Computed values

| Crystal | Symmetry | Functional | Remark | Net moment [μB/formula unit] |
|---|---|---|---|---|
| AgCr2O4(SO4)2 | P-1 | DFT-r2SCAN | - | 1.00 |
| CrSbO4 (chromium antimonate) | I4_1md | r²SCAN+U+rVV10 | - | 0.00 |
| Cr3B2Ge | P6_3/mmc | DFT-PBE | another spin order may be lower | 1.10 |
| CrPdPt2 | P4/mmm | DFT-PBEsol | other calculations of this phase find no net moment | 2.58 |
| Sc5CN4 | I4/m | DFT-r2SCAN | - | 0.00 |
| HBO2 (metaboric acid) | P2_12_12_1 | DFT-PBEsol | - | 0.00 |
| L21 Ti2FeAl | - | DFT-PBEsol | - | 0.00 |
| La2Ni2I | P6_3/mmc | DFT-r2SCAN | - | 0.00 |
| Cs2AuO2Br | Cmcm | r²SCAN+rVV10 | - | 0.00 |
| Ca2TeSe | R-3m | DFT-r2SCAN | - | 0.00 |
| TaTi2O6 | P-31c | DFT-HSE06 | another spin order may be lower | 1.00 |
| Ni2Ga2O5 | P63/mmc | PBE+U | another spin order may be lower | 4.01 |
| Cs2CuInCl6 | I4/mmm | HSEsol | - | 0.00 |
| Mg4CuO5 | I4/mmm | HSEsol | - | 1.0 |
| Sc2Fe3Co | P4_332 | DFT-r2SCAN | - | 6.73 |
| Sc5O2 | C2/c | DFT-r2SCAN | - | 0.00 |
| Cs2TlFeF6 | Fm-3m | DFT (LDA) | other calculations of this phase find no net moment | 5.0 |
| LuOBr (lutetium oxide bromide) | R-3m | DFT-PBE | - | 0.00 |
| CrRh3Pt12 | P4/mmm | DFT-r2SCAN | - | 2.31 |
| Fe3VO7 | R3m | r²SCAN+U | - | 0.00 |
| alpha-diiron trioxide | R-3c | BEEF-vdW | in its own antiferromagnetic order | 0.00 |
| FeSiO3 (iron(II) metasilicate) | Pbca | PBE0 | in its own antiferromagnetic order | 0.00 |
| NpMn2 | Fd-3m | DFT-r2SCAN | - | 1.9 |
| LiScSe2 | Pmmn | DFT-r2SCAN | - | 0.00 |